DFT-r2SCAN gives Ba₂CuZrN₃ in Cmcm a cell volume V (112 atoms) of 2345 Å³. SevenNet-0 (machine-learned potential) predicts that Ce₃SnS₈ in Pm3̄m has a cell volume V (12 atoms) of 280.3 Å³. DFT-r2SCAN gives Gd3AlO in P4/mbm a cell volume V (Z = 2) of 221.7 Å³. DFT-PBEsol gives diamond (C) a cell volume V (8 atoms) of 44.93 Å³ and a volume per atom of 5.616 Å³. DFT-PBEsol gives Y₂CdCu₃ in P4mm a cell volume V of 110.7 Å³ and a number of atoms in the cell of 6. DFT-r2SCAN predicts that MgCu₃O₄ in Amm2 has a cell volume V (Z = 2) of 192.8 Å³. PBE+D3 predicts that InGaAlAs₃ in P3m1 has a cell volume V of 300.9 Å³, a number of atoms in the cell of 12 and a volume per atom of 25.08 Å³. rev-vdW-DF2 gives SrPbS4 in P4/nbm a cell volume V (12 atoms) of 284.2 Å³. DFT-r2SCAN predicts that Au₄In₃ in I4/mmm has a cell volume V of 284.0 Å³ and a number of formula units Z of 2. r2SCAN+D3(BJ) predicts that Pd₂PtTeS₄Se in P1 has a cell volume V of 171.7 Å³ and a number of formula units Z of 1. DFT-PBEsol predicts that Ga₄Al₃Sb₄As₃ in R3m has a cell volume V (hexagonal axes) of 1097 Å³ and a number of atoms in the cell of 42. PET-MAD-S 1.6 (machine-learned potential) predicts that ordered GeS₀.₄Te₀.₆ in I4/mmm has a cell volume V of 486.0 Å³ and a number of atoms in the cell of 20. MACE-MPA-0 (machine-learned potential) gives MnTe in Cmcm (remark: doubtful: it relaxed to a cell whose proportions differ from the given one's by over 8%) a cell volume V of 191.3 Å³ and a number of atoms in the cell of 8. PET-OMat-S (machine-learned potential) predicts that TaCo₂ in Fd3̄m has a cell volume V of 303.1 Å³ and a number of atoms in the cell of 24. PET-OMAD-S (machine-learned potential) gives Au₂AgSn₄ in R3̄m a cell volume V (hexagonal axes, Z = 3) of 492.2 Å³ and a volume per atom of 23.44 Å³. DFT-HSE06 predicts that Hf₂FeCoAl₈ in I4/mmm has a cell volume V of 368.7 Å³, a number of atoms in the cell of 24 and a volume per atom of 15.36 Å³.